chalcopyrite CdGeAs2, In substituting for Cd, in the growth environment that most promotes this defect
functional: r2SCAN+rVV10 with HSE06 band edges
formation energy with Fermi level in mid gap: 0.13 eV

scheelite-type ZrGeO4, Cl substituting for O, in the growth environment that most promotes this defect
functional: r2SCAN with HSE06 band edges
formation energy with Fermi level in mid gap: 2.20 eV